Simulation summary

Q: What does r²SCAN+rVV10 give for Co3Se4 in C2/m?
A: The unit cell volume (14 atoms) is 232.0 Å³.

Q: What does HSEsol+SOC give for ZnNiLa2C in P4/mmm?
A: The unit cell volume is 102.8 Å³, the number of formula units Z is 1 and the volume per atom is 20.55 Å³.